Formula & Symmetry & System & Method & Remark & Result \\
\hline
LaPt4Sn & F-43m, cubic & - & DFT (r2SCAN) & - & wavelength at the reflectance minimum 670 nm; dip reflectivity R_dip 50 % \\
K2BaCu(NO2)6 & Fmmm & - & hybrid DFT (HSE06) & - & calculated band-gap energy 2.70 eV \\
La3RuPt2Sn3 & P-62m, hexagonal & - & DFT (r2SCAN) & - & N_5d(EF) of La in states/(eV·La atom) 0.60; N_4f(EF) of La in states/(eV·La atom) 0.086; N_4d(EF) of Ru in states/(eV·Ru atom) 0.82; N_5d(EF) of Pt in states/(eV·Pt atom) 0.16; N_5s(EF) of Sn in states/(eV·Sn atom) 0.019; N_5p(EF) of Sn in states/(eV·Sn atom) 0.54 \\
Ca5Al2 & Ibam, orthorhombic & - & DFT (r2SCAN) & - & mean Bader charge on calcium atoms 1.20 e; mean Bader charge on aluminum atoms -3.01 e \\
TiSnO3 & I4/m, tetragonal & oxygen vacancy (V_O), site 8h at 0.05 0.76 0 & DD-RSH-CAM & further charges may be stable; By its imaginary polar vibration the perfect crystal would distort at 0 K, and these numbers are for the undistorted form & E(0/1+) - E_VBM 2.75 eV \\
Ru5Co & R32, rhombohedral & (10-10)-oriented surface, 8.0 Å film & DFT (r2SCAN) & - & average nearest-neighbor distance 2.546 Å; slab thickness between the outermost nuclei 6.563 Å; shortest interatomic distance d_min 2.489 Å \\
ordered InBr0.5Cl0.5 & Amm2, orthorhombic & - & r2SCAN+rVV10 & - & nearest-neighbour In–Cl distance 2.82 Å; nearest-neighbour In–Br distance 2.95 Å \\
ordered Hf0.5Zr1.5Au & P4mm, tetragonal & - & DFT (r2SCAN) & - & ħω_p (intraband, unscreened) 3.55 eV; minimum unscreened plasma energy over polarizations 3.19 eV; lowest volume plasmon energy Ep 13.33 eV; solar absorptance αs (opaque) 42 %; daylight transmittance of a 10 nm film 20 %; hyperbolic bandwidth 0.00 eV \\
TiMo2S4 & C2/m, monoclinic & - & DFT (r2SCAN) & - & magnetization M 0.00 Bohr magnetons per atom \\
HfZrPdAu & P4mm & - & DFT (r2SCAN) & - & reflectance at a wavelength of 450 nm 51 %; reflectance at a wavelength of 550 nm 49 %; reflectance at a wavelength of 633 nm 44 %; reflectance at a wavelength of 650 nm 45 % \\
NaCd4P3 & R-3m, rhombohedral & - & DFT (r2SCAN) & without LO-TO splitting & ω_max(Γ) 271 cm⁻¹ \\
Ba2CoGe2O7 & P-42_1m, tetragonal & (110)-oriented surface, terminated by GeO over 2 O, from the bulk band edges & r2SCAN+U & - & valence band maximum below the vacuum level 5.64 eV \\